Simulation summary

formula, space group, system, functional, remark, result, measured
ordered KMgSb₀.₅As₀.₅, "P4mm, #99", -, r²SCAN+rVV10, -, me* 0.22 mₑ, -
α-cristobalite GeO₂, "P4₁2₁2, #92", -, r²SCAN, signs depend on the cell's orientation, "piezoelectric polarisation per unit strain, e14 0.02 C/m2", -
AgCrO₄, "Cmcm, #63", -, HSE06, -, calculated electronic band gap 1.2 eV, -
CaMgPtGa, "Cmc2₁, #36", -, r²SCAN, -, formation energy per atom -0.8 eV atom⁻¹, -
α-ThSi₂, -, -, r²SCAN, -, theoretical density 7.77 g/cm^3; E_hull (compound itself excluded from the hull) 14 meV per atom; crystal binding energy relative to isolated atoms 5.71 eV atom⁻¹; N(EF) 0.68 per eV per atom, "density = 7.908 g/cm³ (tetragonal, X-ray)"
ordered ScIn₀.₂₅Al₀.₇₅(100) surface, "Pmma, #51", Sc₂InAl termination above Sc₂Al₂, r²SCAN, -, vacuum work function 3.9 eV, -
GaV₃O₈, "Cm, #8", -, r²SCAN+U shifted to the HSE06 gap, -, calculated blueshift of the absorption onset from the bandgap 0.13 eV; direct absorption onset at α = 10 μm⁻¹ 2.22 eV; α_dir(589 nm) 5.0 per μm; ideal solar cell efficiency for a 0.5 μm thick absorber with direct absorption only 22.0 %, -
LaAgTiO₄(101) surface, "P4/nmm, #129", O termination above La, r²SCAN, -, surface energy per unit area 0.8 J m-2, -
Fr₂KTlCl₆, "Fm-3m, #225", -, r²SCAN+rVV10, -, ⟨V_Bader⟩(Fr) 45.6 Å^3; ⟨V_Bader⟩(K) 18.8 Å^3; ⟨V_Bader⟩(Tl) 17.0 Å^3; ⟨V_Bader⟩(Cl) 34.5 Å^3, -
rock-salt EuSe, -, -, BEEF-vdW, -, bulk elastic modulus 38 GPa, bulk modulus = 53 GPa (cubic)
Th₂Te₃O₁₁, "P2₁/c, #14", -, r²SCAN, -, me* at 3° from a 1.1 mₑ; electron effective mass me* along the b direction 1.8 mₑ; electron effective mass me* at 3° from the (001) normal 8.0 mₑ, -
galena (PbS), -, "hydrogen interstitial defect (Hᵢ), at the defect's most favorable μ limit", r²SCAN+rVV10 with HSE06 band edges, -, defect formation energy at mid-gap 1.57 eV, -
alpha-ZnP2, P43212, "P vacancy, site 8b at 0.01 0.02 0.37, in the growth that favours it most", r²SCAN with HSE06 band edges, -, defect formation energy at mid-gap 2.41 eV, -
Ba₄SbBiO, "I4mm, #107", -, PBEsol, -, atomic volume 36 Å^3/atom, -
HgIn₂S₄ thiospinel, -, -, G0W0 with spin-orbit coupling, -, calculated electronic band gap 1.6 eV, band gap = 2.0 eV (spinel)
Pd₈Ge, "I4/mmm, #139", -, r²SCAN, -, average Pd Bader charge -0.07 e; average Ge Bader charge 0.53 e, -
Pd12Al3Sb, P4/mmm, -, r²SCAN, -, bulk elastic modulus 177 GPa, -
θ-Al₂O₃, -, p-type carriers, r²SCAN+SOC, -, "S (900 K, doping 1e+18 cm⁻³) 792 uV/K; S (900 K, doping 1e+19 cm⁻³) 593 uV/K; S (900 K, doping 1e+20 cm⁻³) 395 uV/K; S (900 K, doping 1e+21 cm⁻³) 202 uV/K", -
CsAmSe₂, "R-3m, #166", -, r²SCAN+rVV10, -, L* value 53; CIELAB a* -5; CIELAB chroma C* 10, -
"Pm-3m KTaO3(110) on P4/nmm BaHfN2(001), fit 2", -, -, r²SCAN+rVV10, -, interfacial work of separation 0.545 J m-2; minimum interfacial distance 2.73 angstrom; interface dipole 1.61 eV, -
Y₃C₄, "P4/mnc, #128", -, r²SCAN, -, 4d orbital population per Y atom (occupied states) 1.8; normalized first moment of the occupied Y 4d projected density of states about EF -2.95 eV; 2p orbital population per C atom (occupied states) 3.2; normalized first moment of the occupied C 2p projected density of states about EF -3.69 eV, -
RbTlPdBr4, Pmmm, -, r²SCAN+rVV10, -, B/G ratio 1.83; longitudinal wave velocity 2.34 km/s; transverse speed of sound 1.32 km/s; mean sound velocity vm 1.46 km/s; Debye temperature θD 134 K; amorphous limit of the lattice thermal conductivity 0.26 W/m·K, -
Sr₂Cu₂PuS₅, "C2/m, #12", -, r²SCAN, -, atomic volume 22 Å^3/atom, -
Co₃Ti(PO₄)₄, "Pm, #6", -, r²SCAN+U, -, ⟨V_Bader⟩(Co) 8.6 Å^3; ⟨V_Bader⟩(Ti) 7.1 Å^3; ⟨V_Bader⟩(P) 2.8 Å^3; ⟨V_Bader⟩(O) 14.3 Å^3, -
Mn₂FeWO₆, "P1, #1", -, r²SCAN+U, -, C11 263 GPa; C12 141 GPa; C13 109 GPa; C22 229 GPa; C23 96.5 GPa; C33 193 GPa, -
K₂CoI₄, "P2₁/m, #11", -, r²SCAN+U+rVV10, -, calculated electronic band gap 2.6 eV, -
Hf₂NbIn, "Fm-3m, #225", "double counting: fixed, bands: pbesol, kelvin: 600", "PBEsol+DMFT at 600 K with a fixed double counting, paramagnetic", -, "charge gap of the paramagnetic DMFT solution 0.0 eV; DMFT quasiparticle mass enhancement m*/mb 1.06; Sommerfeld coefficient γ per formula unit from DMFT 8.5 mJ/(mol K²); max. long-lived local moment mz (DMFT, PM phase) 0.19 μ_B; maximum instantaneous local moment along a single axis (DMFT) 1.65 μ_B", -
orthorhombic YF₃, "Pnma, #62", "helium interstitial migration, q=0", HSE06, -, migration barrier along [0 1 0] 0.51 eV, -
NiS₂O₆, "R3, #146", -, r²SCAN+U+rVV10, -, bulk elastic modulus 28 GPa, -
La₃Pt₃Bi₄(110) surface, "I-43d, #220", half a plane of Bi termination above LaPt, r²SCAN+rVV10, -, surface energy per unit area 1.0 J m-2, -
KLi₂Sb, "Fm-3m, #225", -, PBEsol, -, lowest zone-center optical phonon frequency (negative if imaginary) 123.5 cm⁻¹; mean high-frequency relative permittivity 8.279; polarization-averaged long-wavelength refractive index 2.877; refractive index difference ne − no 0.000, -
TaRhGe, "Pnma, #62", n-type conduction, r²SCAN+SOC, "The undoped crystal's own electrons and holes change the coefficient by 10 μV/K or more up to 10²⁰ per cm³ at 300 K, up to 10²¹ at 600 K and up to 10²¹ at 900 K, and the second set's often at heavier doping and lower temperature too. Those values, of which some even have their sign reversed, hang on the overlap, and on giving electrons and holes the same relaxation time. HSE06 gives these bands no gap", "S (600 K, doping 1e+18 cm⁻³) 11 uV/K; S (600 K, doping 1e+19 cm⁻³) 11 uV/K; S (600 K, doping 1e+20 cm⁻³) 8 uV/K; S (600 K, doping 1e+21 cm⁻³) -24 uV/K", -